crystal, symmetry, system, functional, result
Ti3AlB, Pm-3m, -, PET-OMAD-S (machine-learned potential), lowest optical phonon at the zone centre (negative if imaginary) 198.0 cm⁻¹; mean linear thermal expansion coefficient at 300 K 7.338 10⁻⁶/K; mean Grüneisen parameter at 300 K 1.275; heat capacity at constant pressure at 300 K 103.50 J/(mol K); entropy at 298.15 K 112.95 J/(mol K)
B2 ruthenium aluminide (RuAl), "Pm-3m, #221", under 6 GPa, DFT-PBEsol, mean linear thermal expansion coefficient at 300 K 6.924 10⁻⁶/K; mean Grüneisen parameter at 300 K 1.769; heat capacity at constant pressure at 300 K 45.22 J/(mol K); entropy at 298.15 K 48.82 J/(mol K)